## In3AgP2Te2 in P-4m2
r2SCAN results
unit cell volume (8 atoms): 237.1 Å³

## W2Mo2S5Te3 in P3m1
HSE06+D3(BJ) results
volume of the conventional unit cell: 225.3 Å³
number of formula units Z: 1

## KVO6HP in Pbca
r2SCAN results
unit-cell volume (Z = 8): 1040 Å³

## Cu3SrO4 in Cmmm
r2SCAN results
volume of the unit cell (Z = 2): 212.5 Å³

## LuZrO3Cl in P4/nmm
optB86b-vdW results
cell volume V: 167.6 Å³
number of formula units Z: 2

## MnCo2Ge in Fm-3m
PBE results
cell volume (Z = 4): 188.3 Å³

## schreibersite (triiron phosphide)
r2SCAN results
volume of the unit cell: 363.5 Å³
number of atoms in the cell: 32
volume per atom: 11.36 Å³

## NaCl-type tin telluride
r²SCAN+rVV10 results
unit cell volume (Z = 4): 255.4 Å³

## In6TeSe3S4 in P1
r2SCAN results
unit cell volume: 345.8 Å³
number of formula units Z: 1
volume per atom: 24.70 Å³

## Sn2Cd4SeS7 in Pm
PET-MAD-S 1.6 (machine-learned potential) results
unit-cell volume: 380.2 Å³
number of formula units Z: 1
volume per atom: 27.16 Å³

## Sb2CuCS2 in P3m1
HSE06 results
volume of the unit cell: 113.9 Å³
number of formula units Z: 1

## Ti2Ni2GePt in Pmn21
PBE results
conventional cell volume (12 atoms): 175.3 Å³

## Zn3Hg2MgSe6 in P3m1
r²SCANh results
unit cell volume: 304.7 Å³
number of atoms in the cell: 12

## CsCl-type InRh
SCAN results
cell volume (Z = 1): 32.44 Å³

## BaAgF6 in R-3m
r2SCAN results
volume of the unit cell (hexagonal axes): 355.0 Å³
number of formula units Z: 3

## GaNi2Ti2P in R3m
revPBE+U results
unit-cell volume (hexagonal axes): 258.6 Å³
number of atoms in the cell: 18

## MnMoAs in F-43m
r2SCAN results
unit cell volume (12 atoms): 176.5 Å³

## AlNbTa6 in Pm-3
r2SCAN results
volume of the unit cell (Z = 1): 142.8 Å³

## Ga2AlIn3P6 in C2/m
PET-OMAD-S (machine-learned potential) results
conventional cell volume (Z = 2): 438.2 Å³

## Ge2SeS in Pmn21
r²SCAN+rVV10 results
unit cell volume: 179.1 Å³
number of atoms in the cell: 8

## ZrHfGe2O8 in I-4m2
PBEsol results
unit cell volume: 279.9 Å³
number of formula units Z: 2

## Tl2GeS in I-42d
PET-MAD-S 1.6 (machine-learned potential) results
unit cell volume (16 atoms): 482.1 Å³

## SnGe2N4 in Imma
PBEsol results
unit cell volume (Z = 4): 309.2 Å³

## Ti4Nb2C3I6 in C2/m
r²SCAN+D4 results
volume of the conventional unit cell (Z = 2): 619.5 Å³
volume per atom: 20.65 Å³

## Cr3Ga in Pm-3n
PBEsol results
volume of the unit cell: 94.00 Å³
number of formula units Z: 2

## cubic zinc sulfide
SevenNet-l3i5 (machine-learned potential) results
unit cell volume (Z = 4): 161.9 Å³

## rutile hafnium oxide
LDA results
unit cell volume: 72.49 Å³
number of formula units Z: 2
volume per atom: 12.08 Å³

## SnAu2Sb in R3m
MACE-MPA-0 (machine-learned potential) results
unit cell volume (hexagonal axes, 12 atoms): 294.5 Å³
volume per atom: 24.54 Å³

## CuSiP2 in I-42d
HSE03 results
unit cell volume: 286.6 Å³
number of formula units Z: 4

## AuPt3 in Pm-3m
r2SCAN results
cell volume V (4 atoms): 63.88 Å³

## carbon dioxide (CO2) in Pnma
PET-MAD-S 1.6+D3(BJ) (machine-learned potential) results
conventional cell volume: 170.5 Å³
number of formula units Z: 4
volume per atom: 14.21 Å³

## C8H12S4 in P-1
rVV10 results
unit cell volume (Z = 1): 261.8 Å³